Calculated properties

## MgCdSn2Se4 [P2/m, No. 10]
DFT (LDA) results
unit cell volume: 191.1 Å³
number of formula units Z: 1
volume per atom: 23.88 Å³